Simulation summary

## monoclinic HfS3(001)/B3 BeTe(110) interface
r2SCAN+rVV10 with HSE06 band edges results
barrier height for holes going from HfS3 to BeTe: -0.95 eV
barrier height for electrons going from BeTe to HfS3: -1.39 eV

## trigonal Si3N4(10-10)/orthorhombic LaFeO3(001) interface, lattice match 2
r2SCAN+rVV10 with HSE06 band edges results
barrier height for holes going from Si3N4 to LaFeO3: 1.18 eV
barrier height for electrons going from LaFeO3 to Si3N4: 3.67 eV

## Fm-3m NaCl(110) on P63/mmc LiO(11-20)
r2SCAN+rVV10 with HSE06 band edges results
barrier height for holes going from NaCl to LiO: -2.25 eV
barrier height for electrons going from LiO to NaCl: 0.0727 eV

## cubic ZnSe(110)/α-CaF2(110) interface
r2SCAN+rVV10 with HSE06 band edges results
barrier height for holes going from ZnSe to CaF2: 4.75 eV
barrier height for electrons going from CaF2 to ZnSe: -2.41 eV

## I4mm Pb2ZrTiO6(110) [perovskite (100)] on Fm-3m MgO(100)
r2SCAN+rVV10 with HSE06 band edges results
barrier height for holes going from Pb2ZrTiO6 to MgO: 0.771 eV

## orthorhombic InBr(010)/cubic BaS(100) interface
r2SCAN+rVV10 with HSE06 band edges results
barrier height for holes going from InBr to BaS: 1.37 eV
barrier height for electrons going from BaS to InBr: -0.39 eV

## B3 AlSb(110)/cubic CuI(110) interface
r2SCAN+rVV10 with dielectric-dependent hybrid r2SCAN band edges results
remark: not checked against measurements
barrier height for holes going from AlSb to CuI: 0.86 eV
barrier height for electrons going from CuI to AlSb: -0.40 eV

## F-43m ZnTe(100) on Pbcn Rh2S3(100)
r2SCAN+rVV10 with HSE06 band edges results
barrier height for holes going from ZnTe to Rh2S3: 0.01 eV
barrier height for electrons going from Rh2S3 to ZnTe: 0.90 eV

## orthorhombic CdP2(010)/cubic InSb(110) interface
r2SCAN+rVV10 with HSE06 band edges results
barrier height for holes going from CdP2 to InSb: -0.117 eV
barrier height for electrons going from InSb to CdP2: 1.91 eV

## tetragonal LaOBr(001)/t-ZrO2(001) interface
r2SCAN+rVV10 with HSE06 band edges results
barrier height for holes going from LaOBr to ZrO2: 1.11 eV
barrier height for electrons going from ZrO2 to LaOBr: 0.44 eV

## tetragonal Sr4As2O(001)/rhombohedral Bi2Se3(0001) interface
r2SCAN+rVV10 with HSE06 band edges results
barrier height for holes going from Sr4As2O to Bi2Se3: 0.63 eV

## tetragonal AlGaAs2(112) [zincblende (110)]/tetragonal ZnSiAs2(110) interface, lattice match 3
DFT-HSE06 results
remark: not checked against measurements
barrier height for holes going from AlGaAs2 to ZnSiAs2: -0.09 eV
barrier height for electrons going from ZnSiAs2 to AlGaAs2: -0.02 eV

## B3 BeTe(110)/pyrochlore-type La2Zr2O7(110) interface
r2SCAN+rVV10 with HSE06 band edges results
barrier height for holes going from BeTe to La2Zr2O7: 3.38 eV
barrier height for electrons going from La2Zr2O7 to BeTe: 0.217 eV

## hexagonal MoS2(0001)/orthorhombic PbBr2(001) interface
r2SCAN+rVV10 with HSE06 band edges results
barrier height for holes going from MoS2 to PbBr2: 1.31 eV

## cubic TiCoSb(100)/orthorhombic Sr2In2O5(100) interface
r2SCAN+rVV10 with HSE06 band edges results
barrier height for holes going from TiCoSb to Sr2In2O5: 1.12 eV
barrier height for electrons going from Sr2In2O5 to TiCoSb: 0.22 eV

## cubic ZnS(110)/cubic Y2O3(110) interface
r2SCAN+rVV10 with HSE06 band edges results
barrier height for holes going from ZnS to Y2O3: 1.67 eV
barrier height for electrons going from Y2O3 to ZnS: -0.61 eV

## F-43m GaSb(110) on I-42d ZnSnAs2(110)
DFT-HSE06 results
remark: not checked against measurements
barrier height for holes going from GaSb to ZnSnAs2: 0.56 eV
barrier height for electrons going from ZnSnAs2 to GaSb: 0.55 eV

## P63mc ZnO(11-20) on F-43m AlP(110)
r2SCAN+rVV10 with HSE06 band edges results
barrier height for holes going from ZnO to AlP: -1.44 eV
barrier height for electrons going from AlP to ZnO: -1.19 eV

## scheelite-type CaWO4(101)/trigonal Sm2O2S(0001) interface
r2SCAN+rVV10 with HSE06 band edges results
remark: 4f levels left out
barrier height for holes going from CaWO4 to Sm2O2S: -1.86 eV
barrier height for electrons going from Sm2O2S to CaWO4: -0.21 eV

## P-3m1 SrZn2As2(10-11) on P63mc ZnO(10-10)
r2SCAN+rVV10 with HSE06 band edges results
barrier height for holes going from SrZn2As2 to ZnO: 2.47 eV
barrier height for electrons going from ZnO to SrZn2As2: 1.03 eV

## hexagonal ZnO(11-20)/tetragonal ZnGeP2(100) interface
r2SCAN+rVV10 with HSE06 band edges results
barrier height for holes going from ZnO to ZnGeP2: -1.58 eV
barrier height for electrons going from ZnGeP2 to ZnO: -0.93 eV

## corundum-type Cr2O3(01-12)/pyroxene-type BiGaO3(001) interface
r2SCAN+rVV10 with HSE06 band edges results
barrier height for holes going from Cr2O3 to BiGaO3: -1.24 eV
barrier height for electrons going from BiGaO3 to Cr2O3: 0.366 eV

## cubic Rb2PtCl6(111)/InSe(0001) [P6_3/mmc] interface
r2SCAN+rVV10 with HSE06 band edges results
barrier height for holes going from Rb2PtCl6 to InSe: -1.90 eV
barrier height for electrons going from InSe to Rb2PtCl6: -0.00854 eV

## α-CaF2(111)/trigonal CaMg2As2(0001) interface
r2SCAN+rVV10 with HSE06 band edges results
barrier height for holes going from CaF2 to CaMg2As2: -6.82 eV
barrier height for electrons going from CaMg2As2 to CaF2: 0.828 eV